Computed values

Task: estimate the r2SCAN+U result for monoclinic KPu(PO₄)₂ (C2/m, monoclinic).
Answer: net magnetization 0.25 Bohr magnetons per atom

Q: What does DFT-PBEsol give for NbCo2Pt (P4/mmm)?
A: The net magnetization is 0.18 Bohr magnetons per atom.

Task: estimate the HSE06+D3 result for orthorhombic Cs₂CdPb (Cmcm, orthorhombic).
Answer: net magnetization 0.00 Bohr magnetons per atom

Task: estimate the r2SCAN+rVV10 result for monoclinic Na₃CeAc₂Se₆ (C2/m, monoclinic).
Answer: net magnetization 0.00 Bohr magnetons per atom

Q: What does r2SCAN+U give for monoclinic Na₃Ni₂RuO₆ (C2/m, monoclinic)?
A: The net magnetization is 0.00 Bohr magnetons per atom.

Q: What does DFT-r2SCAN give for monoclinic Rb₃K₂TeO₆ (C2/m, monoclinic)?
A: The net magnetization is 0.08 Bohr magnetons per atom.

Q: What does DFT-PBEsol give for tetragonal LuCu₂O₄ (I4₁/a, tetragonal) (uniaxial [001] strain of -1%)?
A: The net magnetization is 0.12 Bohr magnetons per atom.

Q: What does r2SCAN+U give for cubic La₈HoCu₇O₂₄ (Pm3̄m, cubic) (remark: 4f moments left out)?
A: The net magnetization is 0.04 Bohr magnetons per atom.